r²SCAN gives MnMg₂N₃ [P-1] a magnetic moment of 0.00 μB/formula unit.

r²SCAN predicts that SrB₂S₄ [P4/nbm] has a magnetic moment of 0.00 μB/formula unit.

r²SCAN predicts that V3S5 [P1] has a magnetic moment of 0.00 μB/formula unit.

r²SCAN gives monoclinic Dy₂O₃ [C2/m] (remark: 4f moments left out) a magnetic moment of 0.00 μB/formula unit.

r²SCAN gives MgTiS2 [P63/mmc] a magnetic moment of 0.00 μB/formula unit.

r²SCAN+U predicts that NiRb₃Cs₃F₈ [R-3m] has a magnetic moment of 2.00 μB/formula unit.

r²SCAN gives OsTa₈ [R-3] a magnetic moment of 0.00 μB/formula unit.

r²SCAN predicts that BiNaO₃ [Pnma] has a magnetic moment of 0.00 μB/formula unit.

r²SCAN gives Fe₂CoO₄ [Fd-3m] a magnetic moment of 13.02 μB/formula unit.

r²SCAN gives NiCa₂B₂O₆ [P2₁/c] (remark: another spin order may be lower) a magnetic moment of 2.00 μB/formula unit.

PBEsol gives Ru₂ThSiP [I4mm] a magnetic moment of 0.00 μB/formula unit.

r²SCANh gives NaBiNiTeO6 [P21] a magnetic moment of 0.00 μB/formula unit.

r²SCAN predicts that Zn₄AgRh₃ [Im-3m] has a magnetic moment of 0.00 μB/formula unit.

r²SCAN gives Al₄Fe₃Mn₂ [P1] a magnetic moment of 0.00 μB/formula unit.

r²SCAN+rVV10 gives GaO₂H [R3m] a magnetic moment of 0.00 μB/formula unit.

EV93 gives CoZnO₂ [Pmmm] a magnetic moment of 0.00 μB/formula unit.

PBEsol+SOC gives VMn2Si [P4/mmm] (remark: another spin order may be lower) a magnetic moment of 0.81 μB/formula unit.

r²SCAN gives V₂CuTe₄ [C2/m] a magnetic moment of 3.83 μB/formula unit.

r²SCAN+U gives PtNi₃Na₃O₈ [C2/m] (remark: the magnetic order is undecided) a magnetic moment of 1.00 μB/formula unit.

r²SCAN predicts that L10 PdFe has a magnetic moment of 3.49 μB/formula unit.

HSE06 predicts that Mg2VO3 [P-3m1] has a magnetic moment of 0.00 μB/formula unit.

r²SCAN+rVV10 gives In₂SbAs [P-4m2] a magnetic moment of 0.00 μB/formula unit.

HSE06 gives YHSe [P-6m2] a magnetic moment of 0.00 μB/formula unit.

r²SCAN gives PtRuCd₆C₂ [P4/mmm] (remark: another spin order may be lower) a magnetic moment of 1.70 μB/formula unit.

r²SCAN gives GaAgTeSe [I2₁2₁2₁] a magnetic moment of 0.00 μB/formula unit.

r²SCAN+rVV10 predicts that Cu3HfTe4 [P-43m] has a magnetic moment of 0.00 μB/formula unit.

r²SCAN gives Hf₂ScCuN₄ [Cmmm] a magnetic moment of 0.00 μB/formula unit.

optB86b-vdW predicts that MgZrPt2Sb2 [P-4m2] has a magnetic moment of 0.00 μB/formula unit.

r²SCAN+U gives MoSnInO₆ [P4₂nm] a magnetic moment of 0.00 μB/formula unit.

r²SCAN+rVV10 gives MoZr₂S₆ [C2/m] (remark: another spin order may be lower) a magnetic moment of 2.00 μB/formula unit.

r²SCAN predicts that garnet-type Sc₂Ca₃Ge₃O₁₂ has a magnetic moment of 0.00 μB/formula unit.

r²SCAN+U predicts that ZnMn2O4 [I41/amd] (remark: in its own antiferromagnetic order) has a magnetic moment of 0.00 μB/formula unit.